First-principles data

We ran r2SCAN+SOC on the point defect B(O) (next to 1 Al and 2 W) in WAlO4 [No. 65] (12.5% B) and found that its N(E) within ~0.4 eV of E_F is 0.271 states/eV per atom.